Calculated properties

Calculations on Na4InIr3S8 (R-3m) with DFT-r2SCAN yield an indium 5s occupation number per atom of 1.0, an occupied In 5s band center relative to the valence band maximum of -6.14 eV, an indium 5p occupation number per atom of 1.6, an iridium 5d occupation number per atom of 7.6, an occupied Ir 5d band center relative to the valence band maximum of -2.43 eV and a sulfur 3p occupation number per atom of 4.7.
Calculations on Ca2Ta2O7 (C2/m) with DFT-r2SCAN yield a B0 of 97 GPa.
With r2SCAN+rVV10, we obtain for SrCaY2Se4 (P2/m) an imaginary part of the interband dielectric function at 3 eV of 0.78 and an imaginary part of the interband dielectric function at 5 eV of 5.3.
With DFT-r2SCAN, we obtain for Lu7YO12 (I212121) an elastic stiffness C11 of 244 GPa, an elastic stiffness C12 of 120 GPa, an elastic stiffness C13 of 120 GPa, an elastic stiffness C22 of 244 GPa, an elastic stiffness C23 of 120 GPa and an elastic stiffness C33 of 245 GPa.
Calculations on substitutional platinum on the iridium site in FeIr3 (Pm-3m) (with 8.33% platinum) with PBEsol+DMFT yield a largest persistent d-electron local moment in the paramagnet of 1.048 μ_B and a largest instantaneous d-electron local moment of 2.129 μ_B.
With DFT-r2SCAN, we obtain for MgPt4 (I4/m) a platinum 5d occupation number per atom of 9.1 and an occupied Pt 5d band center relative to the Fermi level of -3.30 eV.
With r2SCAN+U+rVV10, we obtain for TlPbVCl6 (P312) a magnetization M of 0.22 μ_B/atom.
Calculations on Mo4Au3O12 (Im-3) (-1% (001) biaxial strain) with DFT-r2SCAN yield a DOS within ~0.4 eV of EF of 0.289 states/eV per atom, a total energy per atom referenced to zero strain of 3.680 meV atom⁻¹ and a mean biaxial stress (tension positive) of -4.730 GPa.
Calculations on ZnIn2Te2S2 (P1) with r2SCAN+rVV10 and r2SCAN (remark: signs depend on the cell's orientation) yield a piezoelectric matrix element d21 (strain-charge form) of 1.5 pC/N, a piezoelectric matrix element d22 (strain-charge form) of -1.1 pC/N, a piezoelectric matrix element d23 (strain-charge form) of -0.4 pC/N, a piezoelectric matrix element d24 (strain-charge form) of 2.1 pC/N, a piezoelectric matrix element d25 (strain-charge form) of 6.7 pC/N and a piezoelectric matrix element d26 (strain-charge form) of 1.1 pC/N.
Calculations on C38H32As2 (C2) with r2SCAN+rVV10 yield an elastic stiffness C46 of -1.5 GPa.
Calculations on monolayer α-In2Se3 (octahedral In down) on Pt(111) with r2SCAN+rVV10 (remark: the sheet didn't stay whole) yield an unrelaxed work of adhesion of 1.66 J/m2, a monolayer–substrate separation of 2.38 Å, a work function Φ of the contact of 5.85 eV and a ΔE_vac on adding the sheet of -1.72 eV.
Calculations on R-3c Ga2O3(01-12) on P2/c ScNbO4(010) with r2SCAN+rVV10 yield a work of separation W_sep of 2.03 J/m2, a minimum atom–atom distance between film and substrate of 1.98 Å and an interfacial dipole energy of 0.710 eV.
With r2SCAN with HSE06 band edges, we obtain for substitutional chlorine on the oxygen site in ordered inverse spinel Zn2SnO4 (P4122) (8d site (0.01, 0.26, 0.76), growth conditions most favorable to the defect) a formation energy with the Fermi level at midgap of 0.12 eV.
Calculations on Ba3LaY3O9 (R3) with DFT-PBEsol yield a lowest Γ-point phonon frequency excluding acoustic modes (imaginary reported as negative) of 73.89 cm⁻¹, a direction-averaged optical dielectric constant of 4.290, a long-wavelength refractive index n∞ averaged over polarisation directions of 2.071 and a birefringence n∥ − n⊥ relative to the optic axis of 0.015.
Calculations on LaOSe (Cmce) with r2SCAN+rVV10 yield a magnetization M of 0.00 μ_B/atom.
With DFT-r2SCAN, we obtain for fresnoite-type Ba2TiGe2O8 (P4bm) a position of the strongest Raman peak of 226 cm⁻¹, a percentage of the total Raman spectral area in the strongest line of 20, an absolute Raman scattering efficiency of the strongest line of 83 ×10⁻⁹ per cm per sr, a summed Raman efficiency ΣS_i (all peaks) of 420 ×10⁻⁹ per cm per sr and a Tr(ε∞)/3 of 3.28.
With DFT-HSE06, we obtain for CdGa4As4S (R3m) a calculated lowest direct bandgap of 1.18 eV, a bandgap calculated with spin–orbit coupling (SOC) of 1.07 eV, a calculated density of 5.13 g/cm3 and a formation energy ΔEcp relative to the most competing phases of 9 meV atom⁻¹.
With DFT-HSE06, we obtain for Li2Cr2(HPO4)3(PO4) (P1) a calculated lowest direct bandgap of 0.25 eV.
With DFT-r2SCAN, we obtain for L12 FePt3 a Fe-projected ⟨ωph⟩ of 173 cm⁻¹ and a Pt-projected ⟨ωph⟩ of 122 cm⁻¹.
With r2SCAN+rVV10, we obtain for C4H5N3O5 (Cmc21) an electron effective mass me* along the c direction of 2.1 m_0, an electron effective mass me* along the a direction of 3.5 m_0 and an electron effective mass along [010] of 41 m_0.
With r2SCAN+rVV10, we obtain for SrLaAgS3 (Cmcm) a hole eff. mass (a direction) of 1.2 m_0, an effective mass of holes in the c direction of 1.8 m_0 and a b-axis hole effective mass of 1.8 m_0.
Calculations on CaNiLiGa (R3m) with DFT-r2SCAN yield a calculated density of 3.892 g/cm3, a mean nearest-neighbour distance of 2.577 Å, a lattice parameter a of 4.209 Å, a c lattice constant of 14.63 Å and a Ca-site bond length averaged over the 11 nearest neighbours of 3.105 Å.
Calculations on PtCoO2(01-12) (R-3m) on Ge(110) (Fd-3m) with r2SCAN+rVV10 yield a minimum atom–atom distance between film and substrate of 1.94 Å and an interfacial dipole energy of 0.449 eV.
With DFT-r2SCAN, we obtain for La4RhSn (P21/m) an average volume per atom of 32.4 Å³/atom.